First-principles data

B11 TiAu (space group P4/nmm) by r2SCAN -> DOS within ~0.2 eV of E$_F$ 0.503 states/eV per atom, average band velocity magnitude at E$_F$ 4.447 10⁵ m/s, direction-averaged Drude plasma frequency 4.080 eV, ab-plane unscreened plasma frequency 4.519 eV, free-carrier plasma energy in the c direction 3.019 eV, direction-averaged ρλ 14.01 10⁻¹⁶ Ω m²
orthorhombic NiGe (space group Pnma), -1% uniaxial strain along [010] by LDA -> DOS within ~0.2 eV of E$_F$ 0.264 states/eV per atom, energy difference ΔE with respect to the unstrained lattice 0.382 meV per atom, stress along the uniaxial loading direction (positive for tension) -1.136 GPa
MoVN$_2$ (space group P-6m2) by LDA -> DOS within ~0.2 eV of E$_F$ 0.384 states/eV per atom, average band velocity magnitude at E$_F$ 3.804 10⁵ m/s
fcc Ca (space group Fm-3m), at 2 GPa by r2SCAN -> DOS within ~0.2 eV of E$_F$ 1.132 states/eV per atom, average band velocity magnitude at E$_F$ 3.981 10⁵ m/s, direction-averaged Drude plasma frequency 4.351 eV, direction-averaged ρλ 12.75 10⁻¹⁶ Ω m²
CSi$_3$ (space group P3m1) by PBE -> DOS within ~0.2 eV of E$_F$ 0.210 states/eV per atom, average band velocity magnitude at E$_F$ 5.106 10⁵ m/s
β-Sn (space group I41/amd), -2.4% biaxial strain in the (001) plane, other dimensions held by PBEsol+SOC -> DOS within ~0.2 eV of E$_F$ 0.434 states/eV per atom, average band velocity magnitude at E$_F$ 13.12 10⁵ m/s
Ti$_2$Ag (space group I4/mmm), lattice parameters set to Ti$_2$Cd values by LDA -> DOS within ~0.2 eV of E$_F$ 1.031 states/eV per atom, average band velocity magnitude at E$_F$ 2.788 10⁵ m/s
tantalum trialuminide (space group I4/mmm), lattice parameters set to HfAl$_3$ values by PBEsol -> DOS within ~0.2 eV of E$_F$ 0.190 states/eV per atom, average band velocity magnitude at E$_F$ 3.541 10⁵ m/s, direction-averaged Drude plasma frequency 2.016 eV, ab-plane unscreened plasma frequency 1.911 eV, direction-averaged ρλ 46.91 10⁻¹⁶ Ω m², bulk resistivity × MFP, basal plane 53.90 10⁻¹⁶ Ω m²
AlVC$_2$ (space group R-3m), lattice parameters set to AlNbC$_2$ values by PBE -> DOS within ~0.2 eV of E$_F$ 0.305 states/eV per atom, average band velocity magnitude at E$_F$ 4.368 10⁵ m/s
SrZn$_2$Sb$_2$ (space group P-3m1), lattice parameters set to CaZn$_2$Sb$_2$ values by PBEsol -> DOS within ~0.2 eV of E$_F$ 0.050 states/eV per atom
ruthenia (space group P4$_2$/mnm), +2.25% axial strain along [110] at fixed cross-section by LDA -> DOS within ~0.2 eV of E$_F$ 0.606 states/eV per atom, energy difference ΔE with respect to the unstrained lattice 8.006 meV per atom, stress along the uniaxial loading direction (positive for tension) 11.77 GPa
TiAl2 (space group P-3m1) by PBE -> DOS within ~0.2 eV of E$_F$ 0.961 states/eV per atom, average band velocity magnitude at E$_F$ 3.676 10⁵ m/s
rock salt tin monoarsenide (space group Fm-3m), at 1.5 GPa by r2SCAN -> DOS within ~0.2 eV of E$_F$ 0.302 states/eV per atom, average band velocity magnitude at E$_F$ 15.26 10⁵ m/s, direction-averaged Drude plasma frequency 8.911 eV, direction-averaged ρλ 9.504 10⁻¹⁶ Ω m²
ε-zirconium(II) hydride by r2SCAN -> DOS within ~0.2 eV of E$_F$ 0.197 states/eV per atom, average band velocity magnitude at E$_F$ 4.562 10⁵ m/s, direction-averaged Drude plasma frequency 3.709 eV, ab-plane unscreened plasma frequency 3.680 eV, free-carrier plasma energy in the c direction 3.767 eV, direction-averaged ρλ 19.89 10⁻¹⁶ Ω m²
delta-AuSn, [0001], [11-20] shear strain component = +1.5% by WC -> DOS within ~0.2 eV of E$_F$ 0.319 states/eV per atom, average band velocity magnitude at E$_F$ 11.38 10⁵ m/s
MoSiC$_2$ (space group P-4m2) by LDA -> DOS within ~0.2 eV of E$_F$ 0.693 states/eV per atom, average band velocity magnitude at E$_F$ 3.752 10⁵ m/s